DFT results

r2SCAN+rVV10 run on Mg₂Al₂S₅ [P3̄m1, #164] finished: Cv(50 K) = 29.7 J/(mol K), Cv(100 K) = 90.9 J/(mol K), Cv(200 K) = 164.7 J/(mol K), Cv(298 K) = 192.6 J/(mol K), Cv(600 K) = 216.0 J/(mol K), Cv(1000 K) = 221.4 J/(mol K)
DFT-r2SCAN run on Na₂HPO₄·H₂O [P1̄, #2] finished: Cv(50 K) = 29 J/(mol K), Cv(100 K) = 77 J/(mol K), Cv(200 K) = 130 J/(mol K), Cv(298 K) = 162 J/(mol K), Cv(600 K) = 212 J/(mol K), Cv(1000 K) = 239 J/(mol K)
r2SCAN+rVV10 run on GeBr₂F₁₀ [P2₁/c, #14] finished: Cv(50 K) = 73 J/(mol K), Cv(100 K) = 142 J/(mol K), Cv(200 K) = 225 J/(mol K), Cv(298 K) = 265 J/(mol K), Cv(600 K) = 306 J/(mol K), Cv(1000 K) = 317 J/(mol K)
r2SCAN+rVV10 run on AgNb2F12 [P-1] finished: Cv(50 K) = 88 J/(mol K), Cv(100 K) = 174 J/(mol K), Cv(200 K) = 264 J/(mol K), Cv(298 K) = 308 J/(mol K), Cv(600 K) = 352 J/(mol K), Cv(1000 K) = 366 J/(mol K)
DFT-r2SCAN run on metavariscite (AlPO₄·2H₂O) finished: Cv(50 K) = 14 J/(mol K), Cv(100 K) = 47 J/(mol K), Cv(200 K) = 110 J/(mol K), Cv(298 K) = 154 J/(mol K), Cv(600 K) = 220 J/(mol K), Cv(1000 K) = 252 J/(mol K); vs measured: AlPO4(H2O)2 (variscite, Pbca): heat capacity 165.98 J/(mol K) (298 K)
r2SCAN+rVV10 run on Rb2Te2 [P-62m] finished: Cv(50 K) = 70.8 J/(mol K), Cv(100 K) = 90.0 J/(mol K), Cv(200 K) = 97.2 J/(mol K), Cv(298 K) = 98.4 J/(mol K), Cv(600 K) = 99.6 J/(mol K), Cv(1000 K) = 99.6 J/(mol K)
r2SCAN+rVV10 run on Cu(OH)F [P21/c] finished: Cv(50 K) = 10.4 J/(mol K), Cv(100 K) = 28.4 J/(mol K), Cv(200 K) = 52.0 J/(mol K), Cv(298 K) = 64.8 J/(mol K), Cv(600 K) = 81.6 J/(mol K), Cv(1000 K) = 89.2 J/(mol K)
DFT-r2SCAN run on Na₃AuO₂ [P4₂/mnm, #136] finished: Cv(50 K) = 36.6 J/(mol K), Cv(100 K) = 75.0 J/(mol K), Cv(200 K) = 114.6 J/(mol K), Cv(298 K) = 130.2 J/(mol K), Cv(600 K) = 144.0 J/(mol K), Cv(1000 K) = 147.6 J/(mol K)
r2SCAN+U run on LiNbO3-type nickel(II) titanate (NiTiO3) finished: Cv(50 K) = 7.0 J/(mol K), Cv(100 K) = 31.0 J/(mol K), Cv(200 K) = 72.5 J/(mol K), Cv(298 K) = 94.0 J/(mol K), Cv(600 K) = 115.5 J/(mol K), Cv(1000 K) = 121.0 J/(mol K); vs measured: NiTiO3 (R-3): heat capacity 99.3 J/(mol K) (298 K)
DFT-r2SCAN run on double perovskite Ca₂InOsO₆ finished: Cv(50 K) = 28 J/(mol K), Cv(100 K) = 84 J/(mol K), Cv(200 K) = 160 J/(mol K), Cv(298 K) = 198 J/(mol K), Cv(600 K) = 234 J/(mol K), Cv(1000 K) = 243 J/(mol K)
DFT-r2SCAN run on Ag5AuF4 [Cm] finished: Cv(50 K) = 92 J/(mol K), Cv(100 K) = 166 J/(mol K), Cv(200 K) = 220 J/(mol K), Cv(298 K) = 235 J/(mol K), Cv(600 K) = 246 J/(mol K), Cv(1000 K) = 248 J/(mol K)
r2SCAN+rVV10 run on C₃H₃F₃NNaO₃S [Pnma, #62] finished: Cv(50 K) = 66 J/(mol K), Cv(100 K) = 118 J/(mol K), Cv(200 K) = 177 J/(mol K), Cv(298 K) = 214 J/(mol K), Cv(600 K) = 284 J/(mol K), Cv(1000 K) = 324 J/(mol K)
r2SCAN+rVV10 run on CaYAuTe₃ [P2₁/m, #11] finished: Cv(50 K) = 77.4 J/(mol K), Cv(100 K) = 121.2 J/(mol K), Cv(200 K) = 141.6 J/(mol K), Cv(298 K) = 145.8 J/(mol K), Cv(600 K) = 148.8 J/(mol K), Cv(1000 K) = 149.4 J/(mol K)
DFT-r2SCAN run on Ca₇SnN₆ [Ibam, #72] finished: Cv(50 K) = 46 J/(mol K), Cv(100 K) = 137 J/(mol K), Cv(200 K) = 248 J/(mol K), Cv(298 K) = 293 J/(mol K), Cv(600 K) = 333 J/(mol K), Cv(1000 K) = 343 J/(mol K)
r2SCAN+rVV10 run on AgAlTe2 [I-42d] finished: Cv(50 K) = 44.8 J/(mol K), Cv(100 K) = 70.0 J/(mol K), Cv(200 K) = 88.4 J/(mol K), Cv(298 K) = 94.4 J/(mol K), Cv(600 K) = 98.4 J/(mol K), Cv(1000 K) = 99.2 J/(mol K)
DFT-r2SCAN run on Au₂InGaO₆ [C2/c, #15] finished: Cv(50 K) = 38 J/(mol K), Cv(100 K) = 90 J/(mol K), Cv(200 K) = 155 J/(mol K), Cv(298 K) = 191 J/(mol K), Cv(600 K) = 231 J/(mol K), Cv(1000 K) = 242 J/(mol K)
DFT-r2SCAN run on TiW₇ [Im3̄m, #229] finished: Cv(50 K) = 43.2 J/(mol K), Cv(100 K) = 120.8 J/(mol K), Cv(200 K) = 172.8 J/(mol K), Cv(298 K) = 187.2 J/(mol K), Cv(600 K) = 196.0 J/(mol K), Cv(1000 K) = 198.4 J/(mol K)
DFT-r2SCAN run on Ca₃BCNCl₂ [Pnma, #62] finished: Cv(50 K) = 30.4 J/(mol K), Cv(100 K) = 86.4 J/(mol K), Cv(200 K) = 140.0 J/(mol K), Cv(298 K) = 160.8 J/(mol K), Cv(600 K) = 184.0 J/(mol K), Cv(1000 K) = 192.8 J/(mol K)
r2SCAN+rVV10 run on PbThI6 [P-31c] finished: Cv(50 K) = 142.4 J/(mol K), Cv(100 K) = 180.0 J/(mol K), Cv(200 K) = 194.4 J/(mol K), Cv(298 K) = 196.8 J/(mol K), Cv(600 K) = 199.2 J/(mol K), Cv(1000 K) = 199.2 J/(mol K)
DFT-r2SCAN run on strontium zinc oxysulfide (SrZnOS) [Cmc2₁, #36] finished: Cv(50 K) = 22.8 J/(mol K), Cv(100 K) = 50.8 J/(mol K), Cv(200 K) = 78.0 J/(mol K), Cv(298 K) = 88.0 J/(mol K), Cv(600 K) = 96.4 J/(mol K), Cv(1000 K) = 98.4 J/(mol K)
DFT-r2SCAN run on BaCuScS₃ [Cmcm, #63] finished: Cv(50 K) = 39.0 J/(mol K), Cv(100 K) = 86.4 J/(mol K), Cv(200 K) = 126.6 J/(mol K), Cv(298 K) = 138.6 J/(mol K), Cv(600 K) = 147.0 J/(mol K), Cv(1000 K) = 148.8 J/(mol K)
DFT-r2SCAN run on Na₂TiO₃ [C2/c, #15] finished: Cv(50 K) = 13.2 J/(mol K), Cv(100 K) = 47.4 J/(mol K), Cv(200 K) = 94.2 J/(mol K), Cv(298 K) = 117.0 J/(mol K), Cv(600 K) = 139.8 J/(mol K), Cv(1000 K) = 145.8 J/(mol K); vs measured: Na2TiO3 (α): heat capacity 131.2 J/(mol K) (298.15 K)
DFT-r2SCAN run on LiEuP4O12 [C2/c] finished: Cv(50 K) = 47 J/(mol K), Cv(100 K) = 113 J/(mol K), Cv(200 K) = 216 J/(mol K), Cv(298 K) = 281 J/(mol K), Cv(600 K) = 380 J/(mol K), Cv(1000 K) = 419 J/(mol K)
DFT-r2SCAN run on BaP8 [P-1] finished: Cv(50 K) = 45.0 J/(mol K), Cv(100 K) = 98.1 J/(mol K), Cv(200 K) = 162.9 J/(mol K), Cv(298 K) = 191.7 J/(mol K), Cv(600 K) = 215.1 J/(mol K), Cv(1000 K) = 221.4 J/(mol K)
DFT-r2SCAN run on Na5Y4Si4O16F [I-4] finished: Cv(50 K) = 81 J/(mol K), Cv(100 K) = 249 J/(mol K), Cv(200 K) = 447 J/(mol K), Cv(298 K) = 552 J/(mol K), Cv(600 K) = 678 J/(mol K), Cv(1000 K) = 720 J/(mol K)
r2SCAN+rVV10 run on BaCaMgP2 [Cmc21] finished: Cv(50 K) = 30.5 J/(mol K), Cv(100 K) = 70.5 J/(mol K), Cv(200 K) = 105.0 J/(mol K), Cv(298 K) = 115.0 J/(mol K), Cv(600 K) = 122.0 J/(mol K), Cv(1000 K) = 124.0 J/(mol K)
DFT-r2SCAN run on Cu₂BeGeSe₄ [I4̄2m, #121] finished: Cv(50 K) = 58.4 J/(mol K), Cv(100 K) = 118.4 J/(mol K), Cv(200 K) = 167.2 J/(mol K), Cv(298 K) = 183.2 J/(mol K), Cv(600 K) = 195.2 J/(mol K), Cv(1000 K) = 197.6 J/(mol K)
DFT-r2SCAN run on DyPt₃B [P4mm, #99] finished: Cv(50 K) = 49.0 J/(mol K), Cv(100 K) = 82.5 J/(mol K), Cv(200 K) = 104.5 J/(mol K), Cv(298 K) = 113.5 J/(mol K), Cv(600 K) = 121.5 J/(mol K), Cv(1000 K) = 123.5 J/(mol K)
r2SCAN+rVV10 run on magnesium tetrafluoroborate (Mg(BF4)2) [C2/m, #12] finished: Cv(50 K) = 42 J/(mol K), Cv(100 K) = 87 J/(mol K), Cv(200 K) = 147 J/(mol K), Cv(298 K) = 186 J/(mol K), Cv(600 K) = 240 J/(mol K), Cv(1000 K) = 260 J/(mol K)
DFT-r2SCAN run on Sc₅Sn₃ [P6₃/mcm, #193] finished: Cv(50 K) = 57.6 J/(mol K), Cv(100 K) = 130.4 J/(mol K), Cv(200 K) = 176.8 J/(mol K), Cv(298 K) = 188.8 J/(mol K), Cv(600 K) = 196.8 J/(mol K), Cv(1000 K) = 198.4 J/(mol K)
r2SCAN+rVV10 run on technetium trichloride (TcCl3) [C2/m, #12] finished: Cv(50 K) = 19.2 J/(mol K), Cv(100 K) = 49.6 J/(mol K), Cv(200 K) = 80.0 J/(mol K), Cv(298 K) = 90.0 J/(mol K), Cv(600 K) = 97.2 J/(mol K), Cv(1000 K) = 98.8 J/(mol K)
DFT-r2SCAN run on Dy2Ti2O7 [Fd-3m] finished: Cv(50 K) = 43 J/(mol K), Cv(100 K) = 92 J/(mol K), Cv(200 K) = 172 J/(mol K), Cv(298 K) = 213 J/(mol K), Cv(600 K) = 255 J/(mol K), Cv(1000 K) = 267 J/(mol K)